DFT results

1. Ba7SrPd3 (space group #8): r2SCAN+rVV10 bulk modulus B0 13 GPa
2. Ag2SiTe3 (space group P21/c): PBEsol bulk modulus B0 33 GPa
3. LaSi4Ge (space group #8): PET-OMAD-S (machine-learned potential) bulk modulus B0 87 GPa
4. Ca9Ge3N2 (space group P-3m1): r2SCAN bulk modulus B0 46 GPa
5. ScCo3B2 (space group #191): r2SCAN bulk modulus B0 226 GPa
6. Ba3Nb4O12 (space group #229): r2SCAN bulk modulus B0 192 GPa
7. TaW (space group Pm-3m): r2SCAN bulk modulus B0 258 GPa
8. Sr4Pd3Cu (space group #25): r2SCAN bulk modulus B0 39 GPa
9. Ni2SnSb (space group #187): r2SCAN+rVV10 bulk modulus B0 134 GPa
10. Fe4C (space group #139): r2SCAN bulk modulus B0 162 GPa
11. BaGd2CoO5 (space group #71): r2SCAN+U bulk modulus B0 137 GPa
12. Pd4PtCu5 (space group #123): r2SCAN bulk modulus B0 182 GPa